compound & symmetry & method & convex hull distance ΔE$_{hull}$ [meV/atom] & atomization energy per atom [eV atom⁻¹] & DOS at E$_{F}$ [per eV per atom] & band value of the electronic specific heat coefficient [mJ/(mol K²)] & theoretical density [g/cc] \\
\hline
barium pernitride (BaN$_{2}$) & I4/mmm, No. 139 & DFT (r2SCAN) & 0.0 & 4.55 & 0.09 & 0.60 & 4.90 \\